Calculated properties

ScInN2 (R-3m, No. 166) by DFT (PBE) => cell volume V (hexagonal axes) 294.6 Å³, number of formula units Z 6
CuAlGe2As4 (I-4, No. 82) by DFT (r2SCAN) => volume of the unit cell 354.1 Å³, number of formula units Z 2
Sn3Sb2As (I4/mmm, No. 139) by DFT (r2SCAN) => unit-cell volume (Z = 2) 327.1 Å³, volume per atom 27.26 Å³
KMgAs (P4/nmm, No. 129) by DFT-LDA => unit cell volume (Z = 2) 151.4 Å³
Cu2S (P6322, No. 182) by DFT (r2SCAN) => unit cell volume (18 atoms) 284.6 Å³
BAlSb2 (P3m1) by DFT-LDA => volume of the unit cell 90.67 Å³, number of formula units Z 1
Ba3LaBC25F5 (P1, No. 1) by DFT (r2SCAN) => conventional cell volume 408.1 Å³, number of atoms in the cell 35
YPSe (P21/m, No. 11) by PET-MAD-S 1.6 (machine-learned potential) => conventional cell volume (Z = 2) 128.8 Å³